Calculated properties

## trigonal HfS2(0001) with a rhombohedral YOF(0001) overlayer
r2SCAN+rVV10 with HSE06 band edges results
VBO (YOF relative to HfS2): -0.529 eV
CBO (YOF relative to HfS2): 4.28 eV

## cubic LaAlO3(110) with an orthorhombic Sn2S3(101) overlayer
r2SCAN+rVV10 with HSE06 band edges results
VBO (Sn2S3 relative to LaAlO3): 2.63 eV
CBO (Sn2S3 relative to LaAlO3): -1.02 eV

## orthorhombic Cu2ZnSiS4(110) with a cubic MnO(100) overlayer
r2SCAN+rVV10 with HSE06 band edges results
VBO (MnO relative to Cu2ZnSiS4): -0.15 eV
CBO (MnO relative to Cu2ZnSiS4): 0.15 eV

## SiO2(110) [I-42d] with a chalcopyrite MgGeP2(100) overlayer
r2SCAN+rVV10 with HSE06 band edges results
VBO (MgGeP2 relative to SiO2): 3.76 eV
CBO (MgGeP2 relative to SiO2): -1.98 eV

## α-Li3N(10-10) with a t-HfO2(100) overlayer
r2SCAN+rVV10 with HSE06 band edges results
VBO (HfO2 relative to Li3N): -2.29 eV
CBO (HfO2 relative to Li3N): 2.01 eV

## I4/mmm Ba2ZrO4(001) on Fd-3m Ge(100)
r2SCAN+rVV10 with HSE06 band edges results
VBO (Ba2ZrO4 relative to Ge): -3.87 eV
CBO (Ba2ZrO4 relative to Ge): 0.0660 eV

## cubic KCl(100) with a cubic BaO(100) overlayer
r2SCAN+rVV10 with HSE06 band edges results
VBO (BaO relative to KCl): 3.02 eV
CBO (BaO relative to KCl): -0.343 eV

## F-43m AlP(110) on P213 RuSi(110)
r2SCAN+rVV10 with HSE06 band edges results
VBO (AlP relative to RuSi): -1.27 eV
CBO (AlP relative to RuSi): 0.30 eV

## cubic InP(111)A with a cubic Na2S(111) overlayer, coincidence cell 3
r2SCAN+rVV10 with HSE06 band edges results
VBO (Na2S relative to InP): -2.12 eV
CBO (Na2S relative to InP): 0.0873 eV

## cubic BaS(100) with an orthorhombic Cu2CdGeS4(110) overlayer
r2SCAN+rVV10 with HSE06 band edges results
VBO (Cu2CdGeS4 relative to BaS): 0.52 eV
CBO (Cu2CdGeS4 relative to BaS): -0.84 eV

## tetragonal Na2HgO2(001) with a cubic antiperovskite Ca3PN(100) overlayer, coincidence cell 2
r2SCAN+rVV10 with HSE06 band edges results
VBO (Ca3PN relative to Na2HgO2): 2.55 eV
CBO (Ca3PN relative to Na2HgO2): 1.38 eV

## trigonal SrMg2N2(0001) with a cubic GaN(111)A overlayer, coincidence cell 2
r2SCAN+rVV10 with HSE06 band edges results
VBO (GaN relative to SrMg2N2): 0.188 eV
CBO (GaN relative to SrMg2N2): 0.246 eV

## tetragonal AlInAs2(001) [zincblende (100)] with a tetragonal MgSiAs2(001) overlayer, coincidence cell 2
r2SCAN+rVV10 with dielectric-dependent hybrid r2SCAN band edges results
remark: not checked against measurements
VBO (MgSiAs2 relative to AlInAs2): -0.19 eV
CBO (MgSiAs2 relative to AlInAs2): 0.19 eV

## rhombohedral TlErS2(0001) with an orthorhombic AlInN2(110) [wurtzite (10-10)] overlayer
r2SCAN+rVV10 with HSE06 band edges results
remark: 4f levels left out
VBO (AlInN2 relative to TlErS2): -1.73 eV
CBO (AlInN2 relative to TlErS2): -1.03 eV

## cubic SiGe(110) with a cubic AlP(110) overlayer
HSE06 hybrid DFT results
remark: not checked against measurements
VBO (AlP relative to SiGe): -1.54 eV
CBO (AlP relative to SiGe): -0.31 eV

## tetragonal InGaAs2(100) [zincblende (110)] with a rhombohedral Ba3Nb2O8(01-12) overlayer
r2SCAN+rVV10 with HSE06 band edges results
VBO (Ba3Nb2O8 relative to InGaAs2): -3.47 eV
CBO (Ba3Nb2O8 relative to InGaAs2): 2.16 eV